r²SCAN predicts that NpRh3H (space group Pm-3m, cubic) has a field gradient Vzz (Rh) of -3.75 ×10²¹ V/m², a field gradient's asymmetry (Rh) of 0.00 and a field gradient Vzz (H) of -0.02 ×10²¹ V/m².
r²SCAN gives YNiGaAl3 (space group Cmcm, orthorhombic) a field gradient Vzz (Ga) of -10.6 ×10²¹ V/m², a field gradient's asymmetry (Ga) of 0.07, a quadrupole coupling size (Ga) of 44.0 MHz and a highest NQR line (Ga) of 22.0 MHz.
r²SCAN gives Y3CuN (space group Cmcm) a field gradient Vzz (Cu) of 4.31 ×10²¹ V/m², a field gradient's asymmetry (Cu) of 0.02, a quadrupole coupling size (Cu) of 22.9 MHz, a highest NQR line (Cu) of 11.5 MHz, a field gradient Vzz (N) of 0.85 ×10²¹ V/m² and a field gradient's asymmetry (N) of 0.48.
r²SCAN predicts that Sc3Zr3PdTe2 (space group P-62m) has a field gradient Vzz (Sc) of -3.67 ×10²¹ V/m², a field gradient's asymmetry (Sc) of 0.52, a quadrupole coupling size (Sc) of 19.5 MHz, a highest NQR line (Sc) of 4.07 MHz, a field gradient Vzz (Zr) of -4.86 ×10²¹ V/m² and a field gradient's asymmetry (Zr) of 0.61.
r²SCAN predicts that Sc5CBi2Sb (space group P4/mmm, tetragonal) has a field gradient Vzz (C) of 0.97 ×10²¹ V/m², a field gradient's asymmetry (C) of 0.00, a field gradient Vzz (Bi) of -6.01 ×10²¹ V/m², a field gradient's asymmetry (Bi) of 0.00, a quadrupole coupling size (Bi) of 61.3 MHz and a highest NQR line (Bi) of 10.2 MHz.
r²SCAN predicts that LaOS (space group I4/mmm, tetragonal) has a field gradient Vzz (La) of 11.5 ×10²¹ V/m², a field gradient's asymmetry (La) of 0.00, a quadrupole coupling size (La) of 57.1 MHz, a highest NQR line (La) of 12.2 MHz, a field gradient Vzz (O) of 0.98 ×10²¹ V/m² and a field gradient's asymmetry (O) of 0.00.
r2SCAN+rVV10 predicts that NpH2Br (space group R-3m, rhombohedral) has a field gradient Vzz (Br) of 2.72 ×10²¹ V/m², a field gradient's asymmetry (Br) of 0.22, a quadrupole coupling size (Br) of 20.3 MHz and a highest NQR line (Br) of 10.2 MHz.
r²SCAN gives AgZrTeO6 (space group C2/c, monoclinic) a field gradient Vzz (Ag) of -6.63 ×10²¹ V/m², a field gradient's asymmetry (Ag) of 0.59, a field gradient Vzz (Zr) of 14.0 ×10²¹ V/m², a field gradient's asymmetry (Zr) of 0.48, a quadrupole coupling size (Zr) of 59.6 MHz and a highest NQR line (Zr) of 17.2 MHz.